TlAu2TbAs2 [P-3m1] | Meep, on r2SCAN | wire grid polariser extinction ratio (ER) at 365 nm: 26.9 dB | wire grid polariser transmission at 365 nm: 65 %